{"formula": "theta-Al₂Cu", "xc": "EAM (force field)", "volume of the unit cell (12 atoms) [Å³]": 189.1, "volume per atom [Å³]": 15.75}
{"formula": "Ca₂AgCuAs₂", "sg": "P6̄m2, No. 187", "xc": "MACE-MPA-0 (machine-learned potential)", "volume of the unit cell (Z = 1) [Å³]": 130.0}
{"formula": "MgRuIn", "sg": "Pmmm, No. 47", "xc": "r2SCAN-L", "volume of the unit cell (Z = 1) [Å³]": 61.56}
{"formula": "Ge (germanium)", "sg": "P6₃/mmc, No. 194", "xc": "PET-MAD-S 1.6 (machine-learned potential)", "volume of the unit cell (4 atoms) [Å³]": 76.13}
{"formula": "langasite-type La₃Ga₅ZrO₁₄", "xc": "r²SCAN", "volume of the unit cell (23 atoms) [Å³]": 308.4}
{"formula": "LiIr₂Sn₂", "sg": "Pmmn, No. 59", "xc": "MACE-MPA-0 (machine-learned potential)", "volume of the unit cell (Z = 2) [Å³]": 184.1, "volume per atom [Å³]": 18.41}
{"formula": "Mn₂F₅", "sg": "C2/c, No. 15", "xc": "r2SCAN+U+rVV10", "volume of the unit cell (28 atoms) [Å³]": 357.0, "volume per atom [Å³]": 12.75}
{"formula": "KPbBiTeO₆", "sg": "P2₁, No. 4", "xc": "r2SCANh", "volume of the unit cell [Å³]": 299.6, "number of atoms in the cell": 20}